According to DFT-HSE06, Ta2Ba4O9 (space group P321, #150) has a net moment per formula unit of 0.00 μB. According to DFT-r2SCAN, CoRb3S3 (space group P6_3/m, #176) (remark: the magnetic order is undecided) has a net moment per formula unit of 4.00 μB. According to DFT-r2SCAN, beta-niobium subnitride has a net moment per formula unit of 0.00 μB. At the DFT-PBE level, AlCoRu (space group I4mm, #107) (remark: another spin order may be lower) shows a net moment per formula unit of 2.14 μB. According to r2SCAN+rVV10, Li2ThTe3 (space group C2/m) has a net moment per formula unit of 0.00 μB. According to DFT-r2SCAN, SnInCoLa2 (space group P4/mmm, #123) has a net moment per formula unit of 0.00 μB. At the DFT-r2SCAN level, TaTmB4 (space group P6/mmm, #191) (remark: 4f moments left out) shows a net moment per formula unit of 0.00 μB. At the DFT-r2SCAN level, AlNiFeHf (space group F-43m, #216) shows a net moment per formula unit of 0.00 μB. At the DFT-HSE06 level, CuCo3W2 (space group R-3m, #166) (remark: another spin order may be lower) shows a net moment per formula unit of 6.90 μB. At the SOGGA level, GaNi3Mn (space group C2/c, #15) (remark: other calculations of this phase find no net moment) shows a net moment per formula unit of 3.61 μB. According to HSEsol, Sn24ZnPb7Te32 (space group R3m, #160) has a net moment per formula unit of 0.00 μB. According to DFT-r2SCAN, FeZr3O (space group Pm-3m, #221) (remark: not the ground state) has a net moment per formula unit of 2.47 μB. At the DFT-HSE06 level, Sr3GeO (space group P63/mmc) shows a net moment per formula unit of 0.00 μB. According to DFT-r2SCAN, AlYF6 (space group Imma, #74) has a net moment per formula unit of 0.00 μB. At the DFT-r2SCAN level, PuGe (space group Pnma, #62) (remark: another spin order may be lower) shows a net moment per formula unit of 5.88 μB. At the PBE+U level, BiTiLa2O6 (space group R3, #146) (remark: another spin order may be lower) shows a net moment per formula unit of 1.0 μB. According to DFT-r2SCAN, MgY2F8 (space group C2/m, #12) has a net moment per formula unit of 0.00 μB. At the DFT-PBEsol level, MnFe3Au2C2 (space group Pm) (remark: another spin order may be lower) shows a net moment per formula unit of 7.47 μB. According to DFT-r2SCAN, Al2Ni9Zr (space group P4/mmm, #123) has a net moment per formula unit of 1.51 μB. According to DFT-r2SCAN, Al3NiZr2 (space group R-3m, #166) has a net moment per formula unit of 0.00 μB. At the r2SCAN+U level, MoCa2O4 (space group C2/m, #12) shows a net moment per formula unit of 0.00 μB. At the DFT-r2SCAN level, In5IrLa (space group P4/mmm, #123) shows a net moment per formula unit of 0.00 μB. According to DFT-r2SCAN, LiSiBO4 (space group Pc) has a net moment per formula unit of 0.00 μB. According to DFT-r2SCAN, Tl2Sc4O (space group I4/mmm, #139) has a net moment per formula unit of 0.00 μB. According to DFT-r2SCAN, Ag2SnTe2Se (space group Cmc21) has a net moment per formula unit of 0.00 μB. According to rev-vdW-DF2, Cu3V (space group P6_3/mmc, #194) (remark: not the ground state) has a net moment per formula unit of 1.79 μB. At the DFT-r2SCAN level, Ti3ZrBa4O12 (space group P4mm, #99) shows a net moment per formula unit of 0.00 μB. At the DFT-r2SCAN level, HfMg4N4 (space group P-1, #2) shows a net moment per formula unit of 0.00 μB. At the PBE+U level, Fe2BiCsO5 (space group P2/c, #13) shows a net moment per formula unit of 0.00 μB. At the DFT-PBEsol level, V2KBr5Cl (space group Cm, #8) (remark: another spin order may be lower) shows a net moment per formula unit of 5.00 μB. At the r2SCAN+rVV10 level, Ba2Mg3CdSb4 (space group C222) shows a net moment per formula unit of 0.00 μB. According to TASK, CoBa2F6 (space group I4/mmm, #139) (remark: other calculations of this phase find no net moment) has a net moment per formula unit of 3.00 μB.